{"compound": "Eu4OCl6", "space_group": "P63mc", "method": "r²SCAN+rVV10", "calculated Eg (nonpolar reference) [eV]": 0.18}
{"compound": "Ca2In2O5", "space_group": "Ima2", "method": "r²SCAN", "calculated Eg (nonpolar reference) [eV]": 1.32}
{"compound": "Te2O5", "space_group": "P21", "method": "r²SCAN", "calculated Eg (nonpolar reference) [eV]": 2.87}